formula; symmetry; system; method; remark; result
Zr₄Zn₂O; C2/m; -; r2SCAN; -; "r2SCAN resistivity of a square wire of width 8 nm at 300 K, including any spin-orbit correction 54.6 micro-ohm cm; τ_Drude (300 K, r2SCAN, SOC-corrected where applicable) 4.4 fs; ρph(77 K) from Ziman's formula (r2SCAN, with any SOC correction) 14.38 micro-ohm cm; plasma frequency (r2SCAN, with any SOC correction) 3.64 eV; d ln ρe-ph/dT at T = 300 K (r2SCAN, SOC-corrected where applicable) 0.360 % per K; r2SCAN electrical resistivity anisotropy ratio (max/min, including any SOC correction) 3.26"
LaRh2Sn2; P4/nmm; -; r2SCAN; -; "total e–ph coupling constant 0.54; proportion of the total e-ph coupling strength λ carried by the three lowest-lying branches 29 %; superconducting critical temperature Tc 1.0 K; anisotropic superconducting transition temperature 1.1 K; superconducting transition temperature from the McMillan formula 1.2 K; Allen–Dynes Tc 1.2 K"
TiCo2Al2; R3m; (11-20) surface, 8.2 Å film; PET-OMat-S (machine-learned potential); doubtful: the cells may differ in a second way, such as a distortion that only some of them made, so their differences needn't come from the stated change; γ_surf 1.41 J m⁻²
MgP₄; P2₁/c; T = 300 K; r2SCAN; -; "κph ∥ a 6.7 W m⁻¹ K⁻¹; κ_lat (b axis) 7.8 W m⁻¹ K⁻¹; phonon thermal conductivity parallel to c 8.8 W m⁻¹ K⁻¹"